According to r2SCAN+U, BiMn(AsO<sub>4</sub>)<sub>2</sub> (I-4m2) has a net magnetic moment of 4.67 μB per formula unit.
According to r2SCAN meta-GGA, Ba4O3F2 (C2/m) has a net magnetic moment of 0.00 μB per formula unit.
According to r2SCAN+U, TlNiTc<sub>2</sub>O<sub>8</sub> (C2/m) has a net magnetic moment of 1.00 μB per formula unit.
According to r2SCAN+U+rVV10, V<sub>2</sub>O<sub>3</sub> (C2/c) has a net magnetic moment of 0.00 μB per formula unit.